{"formula": "ZrGeO₄", "sg": "No. 141", "case": "temperature: 600", "xc": "Boltzmann equation in r2SCAN", "average lattice thermal conductivity at 600 K (r2SCAN) [W/(m K)]": 6.9}